Computed values

Crystal & Symmetry & Case & Functional & Remark & Result \\
\hline
SrAl4Se7 & Pmn21 & - & r2SCAN+rVV10 & - & m_e* 0.50 m0 \\
Ag(111) (Fm3̄m) on top of NaHoS₂(0001) (R3̄m), lattice match 2 & - & - & r2SCAN+rVV10 & - & d_min (film–substrate) 2.87 Å; interface dipole potential step ΔV 1.58 eV \\
pyrite-type tin dioxide & Pa3̄ & V(O) center, at the allowed chemical potentials that minimize its formation energy & r2SCAN with HSE06 band edges & further charges may be stable & energy of formation for net charge +2 with the electron chemical potential at the VBM -3.91 eV; energy of formation for net charge +1 with the electron chemical potential at the VBM -1.36 eV; energy of formation for net charge 0 with the electron chemical potential at the VBM 1.20 eV \\
CuCoTeO₆ & Pc & - & r2SCAN+U & - & magnetic moment 0.00 μ_B/atom \\
NaSnF₅ & C2/c & - & DFT-r2SCAN & - & m_e*[001] 0.65 m0; electron effective mass along [010] 0.75 m0; electron effective mass perpendicular to the bc plane 0.83 m0 \\
CsBa₂SiO₄F & I4/mcm & - & DFT-r2SCAN & without LO-TO splitting & maximum zone-center phonon frequency (no LO-TO splitting) 879 cm⁻¹ \\
NbCoNiRh & Pmmm & - & DFT-r2SCAN & - & incompressibility 236 GPa \\
Y₃CuSiS₇ & P6₃ & Hᵢ center, at the allowed chemical potentials that minimize its formation energy & r2SCAN with HSE06 band edges & further charges may be stable & energy of formation for net charge +1 with the electron chemical potential at the VBM 0.56 eV; energy of formation for net charge -1 with the electron chemical potential at the VBM 3.50 eV \\